Simulation summary

Q: What does r2SCAN meta-GGA give for orthorhombic Rh₅Sc₂Ge [#55]?
A: The field gradient Vzz (Sc) is -0.59 ×10²¹ V/m², the field gradient's asymmetry (Sc) is 0.49, the quadrupole coupling size (Sc) is 3.12 MHz, the highest NQR line (Sc) is 0.652 MHz, the field gradient Vzz (Ge) is -5.65 ×10²¹ V/m² and the field gradient's asymmetry (Ge) is 0.84.

Task: estimate the r2SCAN meta-GGA result for orthorhombic Sn₂Sc₅Ge₂ [#64].
Answer: field gradient Vzz (Sn) 15.2 ×10²¹ V/m², field gradient's asymmetry (Sn) 0.49, field gradient Vzz (Ge) 6.15 ×10²¹ V/m², field gradient's asymmetry (Ge) 0.24, quadrupole coupling size (Ge) 29.2 MHz and highest NQR line (Ge) 4.84 MHz

Q: What does r2SCAN meta-GGA give for CaNiGa3 [Cmcm]?
A: The field gradient Vzz (Ca) is -0.88 ×10²¹ V/m², the field gradient's asymmetry (Ca) is 0.11, the quadrupole coupling size (Ca) is 0.864 MHz, the highest NQR line (Ca) is 0.185 MHz, the field gradient Vzz (Ni) is -1.67 ×10²¹ V/m² and the field gradient's asymmetry (Ni) is 0.62.

Task: estimate the r2SCAN meta-GGA result for cubic Ru₂Cd₂O₇ [#227].
Answer: field gradient Vzz (Cd) -15.9 ×10²¹ V/m², field gradient's asymmetry (Cd) 0.05, field gradient Vzz (Ru) 1.49 ×10²¹ V/m², field gradient's asymmetry (Ru) 0.77, quadrupole coupling size (Ru) 16.6 MHz and highest NQR line (Ru) 4.56 MHz